Task: estimate the DFT (PBE) result for Ta2CoB2 (tantalum cobalt boride) [P4/mbm].
Answer: volume of the unit cell 112.3 Å³ and number of formula units Z 2

Q: What does mBEEF give for Fr2CuF5 (francium copper fluoride) [P4/mmm]?
A: The volume of the unit cell (8 atoms) is 187.0 Å³ and the volume per atom is 23.38 Å³.

Task: estimate the DFT (r2SCAN) result for intermetallic Zr3Fe2Rh [P4/mmm].
Answer: volume of the unit cell 101.0 Å³ and number of atoms in the cell 6

Task: estimate the DFT (r2SCAN) result for CsCl-type AgLi [Pm-3m].
Answer: volume of the unit cell 31.04 Å³ and number of formula units Z 1

Task: estimate the N12 result for intermetallic TiAu [P4/mmm].
Answer: volume of the unit cell (Z = 1) 32.74 Å³ and volume per atom 16.37 Å³

Task: estimate the DFT (PBEsol) result for SrBa2NSb [P4/mmm].
Answer: volume of the unit cell 152.5 Å³ and number of formula units Z 1

Task: estimate the DFT (r2SCAN) result for Pd4SbTe7 [P3m1].
Answer: volume of the unit cell (Z = 1) 299.3 Å³

Q: What does rigid-ion Morse (force field) give for BaCaZr2O6 [Pm]?
A: The volume of the unit cell is 144.8 Å³ and the number of formula units Z is 1.

Task: estimate the HSE06+D3 result for stannite-type SnZnAg2S4.
Answer: volume of the unit cell 355.0 Å³ and number of formula units Z 2

Q: What does PET-OMat-S (machine-learned potential) give for intermetallic IrCu3 [R-3m]?
A: The volume of the unit cell (hexagonal axes) is 153.2 Å³ and the number of formula units Z is 3.

Q: What does DFT (r2SCAN) give for intermetallic NbV2 [P6_3/mmc]?
A: The volume of the unit cell (12 atoms) is 180.8 Å³.

Q: What does DFT (r2SCAN) give for Cu2Pd2Ce2LaSi4 [Immm]?
A: The volume of the unit cell (Z = 2) is 428.3 Å³.

Task: estimate the SOGGA result for In6AlAs6Bi [R3m].
Answer: volume of the unit cell (hexagonal axes) 1192 Å³ and number of formula units Z 3

Q: What does DFT (PBEsol) give for Ga2NAs [P-4m2]?
A: The volume of the unit cell is 65.63 Å³ and the number of formula units Z is 1.

Q: What does DFT (PBEsol) give for LaTi3NbN5 [Pmmn]?
A: The volume of the unit cell is 221.4 Å³ and the number of atoms in the cell is 20.

Task: estimate the DFT (PBE) result for CuS2 (copper sulfide) [Pnnm].
Answer: volume of the unit cell 100.3 Å³ and number of atoms in the cell 6